Simulation summary

Within r²SCAN, Ba₅InSi₂ (#140) is found to have a product of resistivity and electron mean free path along the least favourable axis of 122 ×10⁻¹⁶ Ω m² and a spin polarisation of the current of 0.0 %.
Cu₅Zn (#65) was studied in r²SCAN, where its product of resistivity and electron mean free path along the least favourable axis equals 7.54 ×10⁻¹⁶ Ω m².
NiRh₄Ga₅ (#123) was studied in r²SCAN, where its product of resistivity and electron mean free path along the least favourable axis equals 23.3 ×10⁻¹⁶ Ω m².
YCuGa₃ (#107) was studied in r²SCAN, where its product of resistivity and electron mean free path along the least favourable axis equals 25.6 ×10⁻¹⁶ Ω m².
Within r²SCAN, Ca₃Au₄Ge₄ (#71) is found to have a product of resistivity and electron mean free path along the least favourable axis of 19.4 ×10⁻¹⁶ Ω m².
Y₈BiSb₅ (#82) was studied in r²SCAN+rVV10, where its product of resistivity and electron mean free path along the least favourable axis equals 58.0 ×10⁻¹⁶ Ω m² and its spin polarisation of the current equals 35 %.
Within r²SCAN, Sr₂Zn₆Si₃ (#189) is found to have a product of resistivity and electron mean free path along the least favourable axis of 65.2 ×10⁻¹⁶ Ω m².
Within r²SCAN, CaRhAg (Imma) is found to have a product of resistivity and electron mean free path along the least favourable axis of 19.1 ×10⁻¹⁶ Ω m².
HfAuAl₂ (#123) was studied in r²SCAN, where its product of resistivity and electron mean free path along the least favourable axis equals 13.7 ×10⁻¹⁶ Ω m².
Within r²SCAN, La₂Ni₃PtSb₄ (#115) is found to have a product of resistivity and electron mean free path along the least favourable axis of 32.4 ×10⁻¹⁶ Ω m².
HfMn₂ (#194) was studied in r²SCAN, where its product of resistivity and electron mean free path along the least favourable axis equals 36.9 ×10⁻¹⁶ Ω m².
Within r²SCAN, V4Ga2CN (P-3m1) is found to have a product of resistivity and electron mean free path along the least favourable axis of 50.0 ×10⁻¹⁶ Ω m².
Within r²SCAN, NiPd₂Zn₅ (#139) is found to have a product of resistivity and electron mean free path along the least favourable axis of 9.78 ×10⁻¹⁶ Ω m².
Within r²SCAN, MoPt₁₂Zn₃ (#123) is found to have a product of resistivity and electron mean free path along the least favourable axis of 23.6 ×10⁻¹⁶ Ω m² and a spin polarisation of the current of 2 %.
Within r²SCAN, Y₂CuN (#63) is found to have a product of resistivity and electron mean free path along the least favourable axis of 56.5 ×10⁻¹⁶ Ω m² and a spin polarisation of the current of -20 %.
Mg₆Pd₂Bi (#71) was studied in r²SCAN, where its product of resistivity and electron mean free path along the least favourable axis equals 24.2 ×10⁻¹⁶ Ω m².
CuAg₄Ga₇ (#164) was studied in r²SCAN, where its product of resistivity and electron mean free path along the least favourable axis equals 15.5 ×10⁻¹⁶ Ω m².
Within r²SCAN, ordered Mg₂.₇₅Zn₂.₂₅Ag (#65) is found to have a product of resistivity and electron mean free path along the least favourable axis of 15.3 ×10⁻¹⁶ Ω m².
SrAg₂In₂ (#62) was studied in r²SCAN, where its product of resistivity and electron mean free path along the least favourable axis equals 31.0 ×10⁻¹⁶ Ω m².
Within r²SCAN, MgPt₂Au (#139) is found to have a product of resistivity and electron mean free path along the least favourable axis of 11.1 ×10⁻¹⁶ Ω m².
TiV4Fe (C2/m) was studied in r²SCAN, where its product of resistivity and electron mean free path along the least favourable axis equals 15.8 ×10⁻¹⁶ Ω m².
Within r²SCAN, ScMg₂Co₉ (#166) is found to have a product of resistivity and electron mean free path along the least favourable axis of 17.3 ×10⁻¹⁶ Ω m² and a spin polarisation of the current of 66 %.
Within r²SCAN, Hf₇AuC₅ (#63) is found to have a product of resistivity and electron mean free path along the least favourable axis of 55.8 ×10⁻¹⁶ Ω m².
Ti4CoZn (P4/mmm) was studied in r²SCAN, where its product of resistivity and electron mean free path along the least favourable axis equals 86.6 ×10⁻¹⁶ Ω m².